First-principles data

We ran r2SCAN+rVV10 on Al₃O₈Rb₃Ti (Pnma) and found that its unit cell volume (60 atoms) is 995.4 Å³ and its volume per atom is 16.59 Å³. When TiO2 (C2/c) is calculated with MACE-MPA-0 (machine-learned potential), the unit cell volume is 730.8 Å³, the number of atoms in the cell is 36 and the volume per atom is 20.30 Å³. When As₃PPu₄ (Pm-3m) is calculated with PET-OMat-S (machine-learned potential), the unit-cell volume is 195.9 Å³ and the number of atoms in the cell is 8. We ran DFT (r2SCAN) on AsBe (Cmcm) and found that its unit cell volume (Z = 8) is 261.9 Å³. When Ge₂N₄Si (P2₁/m) is calculated with SevenNet-0 (machine-learned potential), the unit cell volume (Z = 2) is 167.2 Å³. When Ir₉V₂Zn (P4/mmm) is calculated with DFT (r2SCAN), the conventional cell volume (12 atoms) is 167.0 Å³. When Co₂InLu₆ (Immm) is calculated with DFT (r2SCAN), the volume of the conventional unit cell is 834.5 Å³ and the number of atoms in the cell is 36. We ran DFT (r2SCAN) on AsMnOSi (Pmma) (remark: not the ground state; doubtful: it relaxed to a cell whose proportions differ from the given one's by over 8%) and found that its cell volume V (Z = 2) is 119.1 Å³ and its volume per atom is 14.89 Å³. When MgTlO6I (P312) is calculated with DFT (r2SCAN), the cell volume is 108.9 Å³ and the number of formula units Z is 1. When Ag₃B₂GaO₁₂Zn₆ (I222) is calculated with DFT (PBEsol), the unit-cell volume is 531.0 Å³ and the number of atoms in the cell is 48. When Al₄BNP₄ (R3m) is calculated with hybrid DFT (HSE06), the unit-cell volume (hexagonal axes) is 494.3 Å³ and the number of formula units Z is 3. When Cu₁₇Sn₂ (R-3m) is calculated with DFT (r2SCAN), the volume of the unit cell (hexagonal axes, 57 atoms) is 743.3 Å³. We ran DFT (r2SCAN) on As₂Si₄Sr (Cmmm) and found that its unit cell volume is 315.0 Å³ and its number of atoms in the cell is 14. When CaSb₂Sr₂ (Cmc2₁) is calculated with DFT (r2SCAN), the volume of the conventional unit cell (Z = 4) is 756.8 Å³. We ran PBE+D4 on BiCa₂ (I4/mmm) and found that its cell volume (12 atoms) is 391.3 Å³ and its volume per atom is 32.61 Å³. When Ti4In3 (P6/mmm) is calculated with DFT (r2SCAN), the volume of the conventional unit cell is 133.6 Å³, the number of formula units Z is 1 and the volume per atom is 19.09 Å³. When AlAs₄B₂Ga (Imm2) is calculated with hybrid DFT (HSE06), the cell volume is 582.5 Å³ and the number of atoms in the cell is 32. When RbTe₂₀Y₇ (Cm) is calculated with r2SCAN+rVV10, the cell volume V (Z = 4) is 3527 Å³. We ran MACE-MPA-0 (machine-learned potential) on FeLaN₂ (P3₁21) and found that its unit cell volume is 168.3 Å³ and its number of atoms in the cell is 12. We ran DFT (r2SCAN) on AuAg2Cd (Fm-3m) and found that its conventional cell volume is 288.9 Å³ and its number of formula units Z is 4. When CMnMo (P2₁/c) is calculated with DFT (PBEsol), the conventional cell volume (Z = 4) is 130.3 Å³ and the volume per atom is 10.86 Å³. We ran DFT (r2SCAN) on CCrHfN (I-4m2) and found that its cell volume is 172.3 Å³ and its number of formula units Z is 4. When Tl2HgGeTe4 (I-42m) is calculated with r2SCAN+rVV10, the volume of the conventional unit cell is 505.0 Å³, the number of formula units Z is 2 and the volume per atom is 31.56 Å³. We ran DFT (PBEsol) on Ca₂MgO₆S (Fm-3m) and found that its unit cell volume is 393.4 Å³ and its number of formula units Z is 4. We ran hybrid DFT (HSE06) on Cd₂O₄Pt (Pbam) and found that its unit cell volume is 170.5 Å³ and its number of atoms in the cell is 14. When NaAl(TeO3)F2 (P21/c) is calculated with DFT (r2SCAN), the cell volume V (32 atoms) is 448.3 Å³ and the volume per atom is 14.01 Å³. We ran PET-OMat-S (machine-learned potential) on zinc tin nitride (P3m1) and found that its unit cell volume is 56.20 Å³ and its number of atoms in the cell is 4. We ran DFT (LDA) on 1T-titanium ditelluride (P-3m1) and found that its unit cell volume (3 atoms) is 73.96 Å³. When Os₃Pa (Pm-3m) is calculated with DFT (PBE), the cell volume is 67.60 Å³, the number of formula units Z is 1 and the volume per atom is 16.90 Å³. When Mg5Fe2O8 (P-3m1) is calculated with DFT (r2SCAN), the unit cell volume (15 atoms) is 154.8 Å³. We ran MS-B86bl on Sb2Te3 (Fdd2) (remark: doubtful: it relaxed to a cell whose proportions differ from the given one's by over 8%) and found that its unit cell volume (40 atoms) is 1424 Å³. When Fr3RbAg4 (Pmmm) is calculated with hybrid DFT (HSE06), the unit cell volume (8 atoms) is 380.2 Å³.